Simulation summary

r2SCAN+rVV10 run on rubidium cerium protactinium selenide (Rb2Ce2PaSe6) (#12) finished: conduction-band effective mass = 30.00 m_0
r2SCAN+rVV10 run on YbMn2Sb2 (P-3m1) finished: solar absorptance of an opaque sample = 62 %, visible light transmission (VLT) through a 10 nm film = 34 %, spectral width of the hyperbolic regime = 0.00 eV, average interband dielectric loss factor ε″ over the 800–2500 nm band = 7.3
PET-MAD-S 1.6 (machine-learned potential) run on cesium magnesium calcium arsenide (CsMg2Ca2As3) (#47) (remark: without LO-TO splitting) finished: highest Γ-point phonon frequency = 275 cm⁻¹
r2SCAN run on Na3RhO4 (P2/c) finished: atomic volume = 11.5 A^3/atom
r2SCAN run on HfTiCSb (#187) finished: plasma energy ħω_p = 4.72 eV, rms band velocity at the Fermi level = 5.02 ×10⁵ m/s, ρ_0λ product = 11.6 ×10⁻¹⁶ Ω m², lowest free-carrier plasma energy = 3.47 eV, maximum plasma frequency = 5.23 eV, resistivity–mean free path product along the best axis = 9.45 ×10⁻¹⁶ Ω m²
r2SCAN run on zirconium indium carbide (Zr4InC2) (#166) finished: distance between the nearest zirconium and carbon atoms = 2.28 Å, distance between the nearest zirconium and indium atoms = 3.19 Å
sX-LDA run on Bi4P2S3 (#164) (remark: doubtful) finished: reciprocal of the direction-averaged inverse hole effective mass = 0.814 m_0
HSE06 run on chalcopyrite copper indium telluride, (101) surface plane, outermost layer Cu, subsurface Te, from the bulk band edges finished: surface IP = 5.17 eV
r2SCAN with HSE06 band edges run on RhSbSe (#198), missing selenium atom finished: zero-phonon line for electron capture in charge state +1 = 0.79 eV, Franck-Condon shift d_FC for capture of an electron by a center of charge +1 = 0.21 eV, average phonon energy for electron capture in charge state +1 = 11 meV, lower bound to the Huang-Rhys S factor for electron capture at a centre in charge state +1 = 19.1, classical energy barrier to non-radiative electron capture by the defect in charge state +1 = 0.41 eV, free-to-bound emission peak (radiative electron capture, initial q = +1) = 0.58 eV
HSE06 run on lanthanum gallium oxide (La3GaO6) (#36), lanthanum self-interstitial finished: (3+/+) defect level above the top of the valence band = 3.05 eV, (3+/+) defect level below the bottom of the conduction band = 2.43 eV
r2SCAN+U run on copper scandium oxide (Cu3ScO6) (#65) finished: magnetization M = 0.00 μ_B/atom
r2SCAN run on Ca2Co2Ge2N (#12) finished: DOS at the Fermi level = 0.45 per eV per atom